Calculated properties

crystal, symmetry, method, result
CsLi2(SH)3, P2_1/m, DFT (r2SCAN), quadrupole coupling size (Li) 0.055 MHz; highest NQR line (Li) 0.031 MHz
La2Ir4ZnAs3, P-4m2, DFT (r2SCAN), quadrupole coupling size (Zn) 0.435 MHz